First-principles data

Ag1 K3 O2 in Ibam by r2SCAN meta-GGA => E above hull 21 meV/atom, atomization energy per atom 2.90 eV/atom, D_calc 3.50 g/cm3; vs experimental value: Ag1 K3 O2 (P212121): density 3.45 g/cm³ (single crystal)
Cl2 Hg1 in Pnma by PBE0 (remark: it relaxed far from the starting structure) => calculated electronic band gap 5.2 eV; vs experimental value: band gap 4.4 eV
Ge1 Mg4 Pd2 Sn1 in P-6m2 by PET-MAD-S 1.6 (machine-learned potential) => wavenumber of the lowest-lying optical phonon at the Brillouin zone centre (negative if imaginary) 64.88 1/cm
Cr4 Mn1 Se8 Zn1 in F-43m by r2SCAN meta-GGA (remark: without LO-TO splitting) => highest phonon wavenumber at q = 0 (without LO–TO splitting) 294 1/cm
stannite Cu2ZnGeSe4 in I-42m by DFT-LDA => formation energy from the elements -0.3 eV/atom
Br8 K1 Mn1 Pb2 in P2/m by r2SCAN+U+rVV10 => density of states at the Fermi level 0.32 per eV per atom
CaZrNi2As2 in P63/mmc by r2SCAN meta-GGA => real part ε1 of the complex permittivity for 633 nm light 1.9, imaginary relative permittivity (2nk) at 633 nm 13
cubic Y2O3 in Ia-3, Ba substituting for Y (site 1 of 2), 1 in 16 by r2SCAN+rVV10 => energy of substitution 5.7 eV